Computed values

Mo1 Pd3 in I4/mmm by SevenNet-0 (machine-learned potential) => volume of the unit cell (8 atoms) 122.4 Å³
B6 Cr1 Re13 in P3m1 by PBE => volume of the unit cell 239.2 Å³, number of formula units Z 1
Ac1 Cu1 Ra1 Se3 in Cmcm by HSE06 => volume of the unit cell (24 atoms) 735.1 Å³
cubic SrF2 in Fm-3m by PET-OMAD-S (machine-learned potential) => volume of the unit cell 190.8 Å³, number of formula units Z 4
N1 Nb1 Sn3 in Pm$\bar{3}$m by MS0 => volume of the unit cell 94.88 Å³, number of atoms in the cell 5
MgLaScIn in F-43m by PBEsol => volume of the unit cell 410.2 Å³, number of atoms in the cell 16
Ba5 Bi2 O1 Se1 in P4/mmm by PBEsol => volume of the unit cell 334.0 Å³, number of formula units Z 1, volume per atom 37.11 Å³
GaSiO3 in P-31m by r2SCAN => volume of the unit cell 114.8 Å³, number of formula units Z 2, volume per atom 11.48 Å³